formula, symmetry, system, method, remark, result
"a-In2O3-Ga2O3-ZnO-Al2O3 (32.1 mol% Ga2O3, 16.5 mol% ZnO and 5.5 mol% Al2O3, balance In2O3)", -, -, r2SCAN+rVV10, a learned potential made the glass, high-frequency dielectric constant 4.02; static relative permittivity 14.7
Au1 Mo4 Nb5, #123, -, r2SCAN, -, optical absorption per unit volume of a small spherical particle in water between 400 and 700 nm 11 μm²/μm³; optical absorption per unit volume of a small spherical particle in water between 700 and 1350 nm 3.2 μm²/μm³
Ca3 Ge7 Rh2, #65, -, r2SCAN, -, imaginary dielectric function ε_2 (interband only) at 0.5 eV 85; imaginary dielectric function ε_2 (interband only) at 0.75 eV 48; imaginary dielectric function ε_2 (interband only) at 1 eV 33; imaginary dielectric function ε_2 (interband only) at 1.25 eV 27; imaginary dielectric function ε_2 (interband only) at 1.5 eV 22; imaginary dielectric function ε_2 (interband only) at 2 eV 14
Ga2 Ti1, #141, (114) slab, r2SCAN, -, γ_surf 1.4 J/m2
Ca2 Pt2 Zn15, #166, -, r2SCAN, -, volume per atom 16 Å³ per atom
Co1 La1, #194, "biaxial ε_∥ = -1%, (0001) plane", PBEsol, -, volume per atom 21 Å³ per atom
MgTaPd6, P4/mmm, -, r2SCAN, "metallic, and in good metals electrons carry most of the heat", "electronic thermal conductivity LσT at 300 K (Wiedemann–Franz) 53 W/m-K; Pugh ratio (K/G) 2.20; longitudinal elastic wave velocity (v_l) 5.00 km s⁻¹; transverse speed of sound 2.66 km s⁻¹; average sound velocity 2.97 km s⁻¹; θ_D 358 K; κ_L,min 0.94 W/m-K"
BiGeSbO6, P312, at 300 K, r2SCAN, -, upper cut-off frequency enclosing 50% of the integrated spectral thermal conductivity κ(ω) 70 cm⁻¹; upper cut-off frequency enclosing 90% of the integrated spectral thermal conductivity κ(ω) 311 cm⁻¹